DFT results

Task: estimate the r2SCAN result for In₂PdIrMg₄ (space group P6̄m2, #187).
Answer: unit cell volume 156.0 Å³ and number of atoms in the cell 8

Task: estimate the PBEsol result for TiGe (space group F4̄3m, #216).
Answer: unit cell volume 191.3 Å³, number of formula units Z 4 and volume per atom 23.91 Å³

Q: What does PBE give for Sn₄LiRb₂ (space group P422, #89)?
A: The unit cell volume (Z = 2) is 565.3 Å³ and the volume per atom is 40.38 Å³.

Q: What does SCAN+rVV10 give for Ca₂Al₂O₅ (C2A) (space group Fmmm, #69)?
A: The unit cell volume (Z = 8) is 812.6 Å³ and the volume per atom is 11.29 Å³.